First-principles data

[DFT-r2SCAN] NaSr3PtO6 (R-3c): Pt 5d electron count per atom (filled states) = 7.4, normalized first moment of the occupied Pt 5d projected density of states about E_F = -4.40 eV, O 2p electron count per atom (filled states) = 5.1, normalized first moment of the occupied O 2p projected density of states about E_F = -2.32 eV
[DFT-r2SCAN] RbTlBeF4 (P2_1/m): Rb 4p electron count per atom (filled states) = 5.9, normalized first moment of the occupied Rb 4p projected density of states about the VBM = -7.90 eV, Tl 6s electron count per atom (filled states) = 1.8, normalized first moment of the occupied Tl 6s projected density of states about the VBM = -1.58 eV, Tl 6p electron count per atom (filled states) = 0.4, normalized first moment of the occupied Tl 6p projected density of states about the VBM = -2.48 eV
[r2SCAN+rVV10] C5H9NO6P2S (P-1): C 2p electron count per atom (filled states) = 2.9, normalized first moment of the occupied C 2p projected density of states about the VBM = -4.66 eV, H 1s electron count per atom (filled states) = 0.6, normalized first moment of the occupied H 1s projected density of states about the VBM = -6.33 eV, P 3p electron count per atom (filled states) = 1.3, normalized first moment of the occupied P 3p projected density of states about the VBM = -5.39 eV
[r2SCAN+rVV10] C15H13BrO4 (P-1): C 2p electron count per atom (filled states) = 2.7, normalized first moment of the occupied C 2p projected density of states about the VBM = -4.88 eV, H 1s electron count per atom (filled states) = 0.7, normalized first moment of the occupied H 1s projected density of states about the VBM = -5.28 eV, O 2p electron count per atom (filled states) = 4.4, normalized first moment of the occupied O 2p projected density of states about the VBM = -4.04 eV
[r2SCAN+rVV10] Na3MgIn3I8 (R-3m): In 5s electron count per atom (filled states) = 2.0, normalized first moment of the occupied In 5s projected density of states about the VBM = -3.02 eV, In 5p electron count per atom (filled states) = 1.0, I 5p electron count per atom (filled states) = 5.5, normalized first moment of the occupied I 5p projected density of states about the VBM = -2.40 eV
[DFT-r2SCAN] NbFeAl (P-62m): Nb 4d electron count per atom (filled states) = 4.4, normalized first moment of the occupied Nb 4d projected density of states about E_F = -2.44 eV, Fe 3d electron count per atom (filled states) = 6.8, normalized first moment of the occupied Fe 3d projected density of states about E_F = -2.26 eV, Al 3p electron count per atom (filled states) = 2.3, normalized first moment of the occupied Al 3p projected density of states about E_F = -3.24 eV
[DFT-r2SCAN] Pt12Al3Sb (P4/mmm): Pt 5d electron count per atom (filled states) = 9.0, normalized first moment of the occupied Pt 5d projected density of states about E_F = -3.64 eV, Al 3p electron count per atom (filled states) = 2.1, normalized first moment of the occupied Al 3p projected density of states about E_F = -5.11 eV, Sb 5s electron count per atom (filled states) = 1.7, normalized first moment of the occupied Sb 5s projected density of states about E_F = -10.27 eV
[DFT-r2SCAN] MnFe6Co (R-3m): Mn 3d electron count per atom (filled states) = 5.8, normalized first moment of the occupied Mn 3d projected density of states about E_F = -2.14 eV, Fe 3d electron count per atom (filled states) = 6.7, normalized first moment of the occupied Fe 3d projected density of states about E_F = -2.47 eV, Co 3d electron count per atom (filled states) = 7.8, normalized first moment of the occupied Co 3d projected density of states about E_F = -2.55 eV
[DFT-r2SCAN] Rh2HfSn (I4/mmm): Sn 5p electron count per atom (filled states) = 2.8, normalized first moment of the occupied Sn 5p projected density of states about E_F = -4.32 eV
[DFT-r2SCAN] TaRuIrPt (Pmmm): Pt 5d electron count per atom (filled states) = 8.7, normalized first moment of the occupied Pt 5d projected density of states about E_F = -4.52 eV
[r2SCAN+rVV10] ordered Hf0.5Zr0.5S2 (C2/m): Hf 5d electron count per atom (filled states) = 2.6, Zr 4d electron count per atom (filled states) = 2.6, S 3p electron count per atom (filled states) = 4.6, normalized first moment of the occupied S 3p projected density of states about the VBM = -2.35 eV
[DFT-r2SCAN] Ba2CrTaS6 (Fm-3m): Ba 5p electron count per atom (filled states) = 6.0, normalized first moment of the occupied Ba 5p projected density of states about the VBM = -12.58 eV, Cr 3d electron count per atom (filled states) = 4.7, normalized first moment of the occupied Cr 3d projected density of states about the VBM = -2.85 eV, Ta 5d electron count per atom (filled states) = 3.6, S 3p electron count per atom (filled states) = 4.9
[DFT-r2SCAN] Ag8GaAl2 (C2/m): Ag 4d electron count per atom (filled states) = 9.8, normalized first moment of the occupied Ag 4d projected density of states about E_F = -5.32 eV, Ga 4s electron count per atom (filled states) = 1.5, normalized first moment of the occupied Ga 4s projected density of states about E_F = -6.43 eV, Ga 4p electron count per atom (filled states) = 2.6, normalized first moment of the occupied Ga 4p projected density of states about E_F = -3.33 eV
[DFT-r2SCAN] CrFe2B4 (Immm): Cr 3d electron count per atom (filled states) = 5.1, normalized first moment of the occupied Cr 3d projected density of states about E_F = -2.81 eV, Fe 3d electron count per atom (filled states) = 6.8, normalized first moment of the occupied Fe 3d projected density of states about E_F = -2.93 eV, B 2p electron count per atom (filled states) = 2.6, normalized first moment of the occupied B 2p projected density of states about E_F = -5.83 eV
[DFT-r2SCAN] TiRuZn4 (F-43m): Ti 3d electron count per atom (filled states) = 3.1, normalized first moment of the occupied Ti 3d projected density of states about the VBM = -2.03 eV, Ru 4d electron count per atom (filled states) = 7.8, normalized first moment of the occupied Ru 4d projected density of states about the VBM = -2.17 eV, Zn 3d electron count per atom (filled states) = 9.9, normalized first moment of the occupied Zn 3d projected density of states about the VBM = -7.90 eV
[DFT-r2SCAN] Sr3SmRhO6 (R-3c): Sm 5d electron count per atom (filled states) = 1.4, normalized first moment of the occupied Sm 5d projected density of states about the VBM = -3.39 eV, Rh 4d electron count per atom (filled states) = 7.3, normalized first moment of the occupied Rh 4d projected density of states about the VBM = -2.42 eV, O 2p electron count per atom (filled states) = 5.1, normalized first moment of the occupied O 2p projected density of states about the VBM = -2.91 eV
[DFT-r2SCAN] MoGeSi (P4/nmm): Si 3p electron count per atom (filled states) = 2.7, normalized first moment of the occupied Si 3p projected density of states about E_F = -4.89 eV
[DFT-r2SCAN] ScPd8Bi2 (Immm): Bi 6p electron count per atom (filled states) = 3.1, normalized first moment of the occupied Bi 6p projected density of states about E_F = -4.00 eV
[DFT-r2SCAN] Sr4CaB3N6 (Im-3m): B 2p electron count per atom (filled states) = 1.5, normalized first moment of the occupied B 2p projected density of states about E_F = -6.63 eV, N 2p electron count per atom (filled states) = 4.5, normalized first moment of the occupied N 2p projected density of states about E_F = -5.92 eV
[r2SCAN+U+rVV10] Rb2TlVCl6 (P2_1/m): Rb 4p electron count per atom (filled states) = 6.0, normalized first moment of the occupied Rb 4p projected density of states about the VBM = -9.51 eV, Tl 6s electron count per atom (filled states) = 1.9, normalized first moment of the occupied Tl 6s projected density of states about the VBM = -3.41 eV, Tl 6p electron count per atom (filled states) = 0.8, V 3d electron count per atom (filled states) = 3.4
[r2SCAN+rVV10] C4HCl2NO2 (P2_1/c): C 2p electron count per atom (filled states) = 2.2, normalized first moment of the occupied C 2p projected density of states about the VBM = -5.75 eV, H 1s electron count per atom (filled states) = 0.5, normalized first moment of the occupied H 1s projected density of states about the VBM = -8.19 eV, O 2p electron count per atom (filled states) = 4.6, normalized first moment of the occupied O 2p projected density of states about the VBM = -3.41 eV
[DFT-r2SCAN] CrMn4Co10Ga5 (R-3m): Cr 3d electron count per atom (filled states) = 5.1, normalized first moment of the occupied Cr 3d projected density of states about E_F = -1.87 eV, Mn 3d electron count per atom (filled states) = 5.7, normalized first moment of the occupied Mn 3d projected density of states about E_F = -2.28 eV, Co 3d electron count per atom (filled states) = 7.9, normalized first moment of the occupied Co 3d projected density of states about E_F = -1.77 eV
[DFT-r2SCAN] CuCdF6 (R-3): Cu 3d electron count per atom (filled states) = 8.6, normalized first moment of the occupied Cu 3d projected density of states about E_F = -4.29 eV, Cd 4d electron count per atom (filled states) = 9.9, normalized first moment of the occupied Cd 4d projected density of states about E_F = -5.36 eV, F 2p electron count per atom (filled states) = 5.6, normalized first moment of the occupied F 2p projected density of states about E_F = -2.38 eV
[DFT-r2SCAN] ordered Ba0.5Ca0.5PtSn (P-3m1): Ba 5p electron count per atom (filled states) = 6.0, normalized first moment of the occupied Ba 5p projected density of states about E_F = -13.70 eV, Pt 5d electron count per atom (filled states) = 9.2, normalized first moment of the occupied Pt 5d projected density of states about E_F = -2.93 eV, Sn 5s electron count per atom (filled states) = 1.6, normalized first moment of the occupied Sn 5s projected density of states about E_F = -7.42 eV